{"formula": "WSiC2", "sg": "No. 156", "xc": "DFT-r2SCAN", "unit cell volume (4 atoms) [Å³]": 46.63}
{"formula": "Ga6Ir4Ca", "sg": "No. 121", "xc": "DFT-r2SCAN", "volume of the unit cell [Å³]": 396.9, "number of formula units Z": 2}
{"formula": "PtIrNb6", "sg": "No. 200", "xc": "DFT-r2SCAN", "volume of the conventional unit cell (8 atoms) [Å³]": 137.3}
{"formula": "MgTiIrGa", "sg": "F-43m", "xc": "DFT (LDA)", "unit cell volume [Å³]": 231.1, "number of formula units Z": 4}
{"formula": "In2PBi", "sg": "I-42d", "xc": "DFT-PBEsol", "cell volume (16 atoms) [Å³]": 494.7}
{"formula": "NiLaLi", "sg": "No. 63", "xc": "DFT-r2SCAN", "conventional cell volume [Å³]": 267.7, "number of atoms in the cell": 12, "volume per atom [Å³]": 22.31}
{"formula": "PtBaTe", "sg": "No. 194", "xc": "PET-OMAD-S (machine-learned potential)", "unit cell volume (Z = 2) [Å³]": 169.2}
{"formula": "SrAu2SiTe3Se", "sg": "P1", "xc": "SG4", "cell volume V (8 atoms) [Å³]": 230.6}
{"formula": "silver(II) sulfate", "sg": "No. 15", "xc": "DFT-r2SCAN", "unit-cell volume [Å³]": 337.2, "number of formula units Z": 4, "volume per atom [Å³]": 14.05}
{"formula": "Bi2STe2", "sg": "No. 8", "xc": "DFT (LDA)", "volume of the conventional unit cell [Å³]": 587.6, "number of atoms in the cell": 20}
{"formula": "Sn2AlGaBa3", "sg": "No. 44", "xc": "r2SCAN+D3(BJ)-ATM+SOC", "cell volume V (14 atoms) [Å³]": 489.8}
{"formula": "AuAgPd8", "sg": "No. 10", "xc": "EAM (force field)", "cell volume [Å³]": 151.3, "number of atoms in the cell": 10}